Within r²SCAN, Ca3PdGa3Ge2 [P-62m] is found to have an energy above hull of 18 meV/atom, a cohesive energy of 3.64 eV/atom, a states at Fermi level of 0.27 per eV per atom, an unenhanced Sommerfeld coefficient of 5.67 mJ/(mol K²) and a density of 5.30 g/cm³.
Within r²SCAN, Y2Co4GaGe3 [P-4m2] is found to have an energy above hull of 69 meV/atom, a cohesive energy of 4.63 eV/atom, a states at Fermi level of 0.71 per eV per atom, an unenhanced Sommerfeld coefficient of 16.8 mJ/(mol K²) and a density of 7.37 g/cm³.
D019 Co3Pt [P63/mmc] was studied in r²SCAN, harmonic, at constant volume, where its harmonic heat capacity at 298 K by r2SCAN equals 92.4 J/(mol K).
Within PBEsol, MgCu$_2$Ga [Fm$\bar{3}$m] is found to have a lowest optical phonon at the zone centre (negative if imaginary) of 114.3 cm⁻¹, a mean linear thermal expansion coefficient at 300 K of 23.17 10⁻⁶/K, a mean Grüneisen parameter at 300 K of 2.515, a heat capacity at constant pressure at 300 K of 99.36 J/(mol K) and an entropy at 298.15 K of 143.52 J/(mol K).
Ca$_2$CoRhO$_6$ [P$\bar{1}$] was studied in r²SCAN+U, where its energy above hull equals 73 meV/atom, its states at Fermi level equals 0.23 per eV per atom, its unenhanced Sommerfeld coefficient equals 5.4 mJ/(mol K²) and its density equals 5.00 g/cm³.
AgAu9In2 [P4/mmm] was studied in r²SCAN, where its energy above hull equals 16 meV/atom, its cohesive energy equals 3.30 eV/atom, its states at Fermi level equals 0.28 per eV per atom, its unenhanced Sommerfeld coefficient equals 7.9 mJ/(mol K²), its density equals 16.16 g/cm³ and its formation energy with spin-orbit coupling equals -0.096 eV/atom.
V4Se3S5 [Cm] was studied in PBEsol+DMFT, where its electronic heat capacity coefficient γ equals 38.76 mJ/(mol K²).
Ba$_2$Sr$_5$Bi$_3$O$_2$ [I4/mmm] was studied in r²SCAN+rVV10, where its energy above hull equals 32 meV/atom, its cohesive energy equals 4.06 eV/atom, its states at Fermi level equals 0.35 per eV per atom, its unenhanced Sommerfeld coefficient equals 10.0 mJ/(mol K²), its density equals 6.09 g/cm³ and its formation energy with spin-orbit coupling equals -1.752 eV/atom.
LaNbSe$_4$ [P2/c] was studied in PET-MAD, harmonic, on a structure that the potential relaxed and DFT didn't, where its ratio of the lowest phonon gap's upper edge to its lower (1 if there is no gap) by a learned potential equals 1.1, its zero-point energy by a learned potential equals 26.3 meV per atom and its vibrational entropy at 298 K by a learned potential equals 231.0 J/(mol K).
Within r²SCAN, La$_5$Y$_2$Mg [Fmm2] is found to have an energy above hull of 33 meV/atom, a cohesive energy of 3.71 eV/atom, a states at Fermi level of 1.17 per eV per atom, an unenhanced Sommerfeld coefficient of 22.00 mJ/(mol K²) and a density of 5.36 g/cm³.
Within r²SCAN, CeZnGeO [P4/nmm] is found to have a cohesive energy of 4.81 eV/atom, a states at Fermi level of 0.32 per eV per atom, an unenhanced Sommerfeld coefficient of 3.00 mJ/(mol K²) and a density of 7.00 g/cm³.
Ni$_{44}$Ti$_{27}$Al$_{19}$P$_{10}$ glass was studied in r²SCAN (remark: a learned potential made the glass; some cells are partly ordered), where its vibrational entropy at 300 K equals 3.32 k_B per atom and its zero-point energy equals 41.4 meV/atom.